{"formula": "Na₅Cr(PO₄)₂F₂", "sg": "P3̄, trigonal", "xc": "r2SCAN+U", "ΔE_f [eV/atom]": -2.63}
{"formula": "ScAl₃N₄(010) [wurtzite (11-20)] with a Mo₂N(101) overlayer", "xc": "r2SCAN+rVV10", "shortest nearest-neighbour distance across the interface [Å]": 1.98, "interface dipole potential step ΔV [eV]": 0.44}
{"formula": "RaCe₂EuO₆", "sg": "Pmc2₁, orthorhombic", "xc": "r²SCAN", "mean net atomic charge of Ra from Bader analysis [e]": 1.58, "mean net atomic charge of Ce from Bader analysis [e]": 2.28, "mean net atomic charge of Eu from Bader analysis [e]": 1.79, "mean net atomic charge of O from Bader analysis [e]": -1.32}
{"formula": "Sr₂SiN₂", "sg": "Cmce, orthorhombic", "xc": "r²SCAN", "real part of the dielectric function at 633 nm": 5.7, "ε″(633 nm)": 1.6}
{"formula": "Sn₄(C₂O₄)(PO₄)₂", "sg": "P2₁/c, monoclinic", "xc": "r²SCAN", "B/G": 1.09, "longitudinal speed of sound [km/s]": 3.21, "transverse speed of sound [km/s]": 2.06, "Debye-averaged speed of sound [km/s]": 2.27, "Θ_D [K]": 271, "κ_ph,min [W/(m·K)]": 0.66}
{"formula": "MgTi₃N", "sg": "Pm3̄m, cubic", "xc": "r²SCAN", "EFG tensor eigenvalue V_zz for Mg [×10²¹ V/m²]": 0.00, "EFG tensor eigenvalue V_zz for Ti [×10²¹ V/m²]": -7.70, "Ti quadrupolar asymmetry parameter η_Q": 0.00, "abs(C_Q) for Ti [MHz]": 46.0, "highest nuclear quadrupole resonance frequency of titanium [MHz]": 9.85, "EFG tensor eigenvalue V_zz for N [×10²¹ V/m²]": 0.00}
{"formula": "Sc₃InSe", "sg": "P2₁/m, monoclinic", "xc": "r²SCAN", "mean Sc Bader volume [Å3]": 14.8, "mean In Bader volume [Å3]": 35.2, "mean Se Bader volume [Å3]": 31.3}
{"formula": "V6IrSi", "sg": "Pm-3", "xc": "r²SCAN", "C11 [GPa]": 405, "C12 [GPa]": 142, "C44 [GPa]": 102}
{"formula": "Ga2Al2Sn", "sg": "P4/mbm", "xc": "r²SCAN", "abs(C_Q) for Al [MHz]": 3.19, "highest nuclear quadrupole resonance frequency of aluminum [MHz]": 0.915, "EFG tensor eigenvalue V_zz for Sn [×10²¹ V/m²]": -10.9, "Sn quadrupolar asymmetry parameter η_Q": 0.00}
{"formula": "CsCoScCl₆", "sg": "C2, monoclinic", "xc": "r2SCAN+U+rVV10", "nearest-neighbour Co–Cl distance [Å]": 2.45, "nearest-neighbour Sc–Cl distance [Å]": 2.49, "nearest-neighbour Cs–Cl distance [Å]": 3.42}
{"formula": "TeAt₃", "sg": "C2/m, monoclinic", "xc": "r2SCAN+rVV10", "electron band mass [m_0]": 0.56}
{"formula": "tetragonal LaVO4", "sg": "I41/amd", "case": "La and V on each other's sites, charge: 0", "xc": "r²SCAN", "remark": "ends as another defect, in which an exchanged atom lies far from the site that it was given", "E_f (close antisite pair) [eV]": 5.92}
{"formula": "ZnMn₄O₈", "sg": "R3̄m, rhombohedral", "xc": "r2SCAN + spin-orbit coupling", "MAE density [MJ/m³]": 0.36, "magneto-crystalline anisotropy energy E_MCA [meV per magnetic atom]": 0.083}
{"formula": "CsPbAsO₄", "sg": "P2₁/m, monoclinic", "xc": "r2SCAN + spin-orbit coupling", "valence-band spin splitting [meV]": 0.00, "VB spin-splitting coefficient α [eV Å]": 0.00, "conduction-electron spin splitting [meV]": 0.00, "spin-splitting coefficient α for conduction electrons [eV Å]": 0.00}
{"formula": "KCaMnCl₅", "sg": "C2/c, monoclinic", "xc": "r2SCAN+U+rVV10", "effective DOS N_v (T = 300 K) [cm^-3]": 5.3e+19, "splitting between the top valence band and the next same-spin band [eV]": 0.06, "energy separation between the spin-up and spin-down valence-band maxima [eV]": 0.69}
{"formula": "MoNi₂Pt₉", "sg": "P4/mmm, tetragonal", "xc": "r²SCAN", "atomic volume [Å³/atom]": 14.7}
{"formula": "SnP2O7", "sg": "P21/c", "xc": "r²SCAN", "B/G": 1.15, "longitudinal speed of sound [km/s]": 5.27, "transverse speed of sound [km/s]": 3.35, "Debye-averaged speed of sound [km/s]": 3.68, "Θ_D [K]": 459, "κ_ph,min [W/(m·K)]": 1.2}
{"formula": "Ti2RuSi2", "sg": "P4/mbm", "case": "-0.8% uniaxial strain along [100]", "xc": "HLE17", "density of states within about 0.2 eV of the Fermi energy [states/eV per atom]": 0.650}
{"formula": "Sc₅Au₄In", "sg": "P4/mmm, tetragonal", "xc": "r²SCAN", "atomic volume [Å³/atom]": 20.0}
{"formula": "Mg2SSe", "sg": "R-3m", "case": "-3% biaxial strain in the (0001) plane", "xc": "DFT-LDA", "atomic volume [Å³/atom]": 17.7}
{"formula": "Ca₂Rh₄AgSb₃", "sg": "P4̄m2, tetragonal", "xc": "r²SCAN", "shear modulus G [GPa]": 28.3, "modulus of elasticity [GPa]": 78.2, "Poisson's ratio": 0.38, "volumetric mass density [g/cm³]": 7.77, "bulk modulus −V(∂P/∂V) [GPa]": 108, "universal anisotropy index A^U": 0.42}
{"formula": "Li8ThO6", "sg": "R-3", "xc": "r²SCAN", "6d-projected electron count per Th site in the occupied bands": 1.6, "occupied Th 6d band centre relative to the VBM [eV]": -2.31, "5f-projected electron count per Th site in the occupied bands": 0.7, "occupied Th 5f band centre relative to the VBM [eV]": -1.07, "2p-projected electron count per O site in the occupied bands": 5.2, "occupied O 2p band centre relative to the VBM [eV]": -1.38}
{"formula": "GaTiN₂", "sg": "P3m1, trigonal", "xc": "r²SCAN", "maximum atomic magnetic moment μ_max [Bohr magnetons]": 0.60, "magnetization [T]": 0.27, "abs(P(E_F)) [%]": 95, "ferromagnetic stabilization energy relative to the lowest competing magnetic order [meV per magnetic atom]": 12}
{"formula": "TbMn₂Al₂C", "sg": "P4/mmm, tetragonal", "xc": "r²SCAN", "volumetric mass density [g/cm³]": 6.08, "density of states at the Fermi level [per eV per atom]": 0.354}
{"formula": "Rh₃Pt₃Au₂Zn₄", "sg": "I4/mmm, tetragonal", "xc": "r²SCAN", "lowest zone-center optical phonon frequency (negative if imaginary) [cm-1]": 70.51}
{"formula": "SrV₆O₁₁", "sg": "Cc, monoclinic", "xc": "r2SCAN+U shifted to the HSE06 gap", "theoretical absorption onset relative to the band gap [eV]": 0.03, "threshold energy for direct absorption of 10 per micrometer [eV]": 1.68, "α_dir(589 nm) [per μm]": 25, "ideal solar cell efficiency η (thickness L = 0.5 μm, direct absorption) [%]": 30.9}
{"formula": "MnRh₆Zn₅", "sg": "Cmmm, orthorhombic", "xc": "r²SCAN", "remark": "metallic, and in good metals electrons carry most of the heat", "B/G": 2.27, "longitudinal speed of sound [km/s]": 5.42, "transverse speed of sound [km/s]": 2.85, "Debye-averaged speed of sound [km/s]": 3.19, "Θ_D [K]": 400, "κ_ph,min [W/(m·K)]": 1.1}
{"formula": "RuInGa₂", "sg": "P4₂/mnm, tetragonal", "xc": "HSE", "theoretical bandgap [eV]": 0.00}
{"formula": "VTi₂Se₆", "sg": "R3̄, rhombohedral", "xc": "DFT-LDA", "net magnetic moment μ [μB per atom]": 0.11}
{"formula": "AuGaS₂", "sg": "Cc, monoclinic", "xc": "r²SCAN", "remark": "signs depend on the cell's orientation", "second-order NLO tensor element d31 [pm/V]": -21.5, "second-order NLO tensor element d32 [pm/V]": 20.6, "second-order NLO tensor element d11 [pm/V]": -9.29, "second-order NLO tensor element d33 [pm/V]": 5.43, "second-order NLO tensor element d12 [pm/V]": 4.54, "second-order NLO tensor element d13 [pm/V]": -1.59}
{"formula": "MgCd2Zn3Se6", "sg": "P3m1", "case": "on the lattice of MgCd2Zn3S6", "xc": "r²SCAN", "theoretical minimum direct band gap [eV]": 1.660}
{"formula": "BiPd₂O₄", "sg": "P1̄, triclinic", "case": "positive charge carriers (holes)", "xc": "HSE06 + spin-orbit coupling", "(PF/τ)_max (300 K) [×10¹⁰ W/(m K² s)]": 34, "(PF/τ)_max (600 K) [×10¹⁰ W/(m K² s)]": 53, "(PF/τ)_max (900 K) [×10¹⁰ W/(m K² s)]": 64}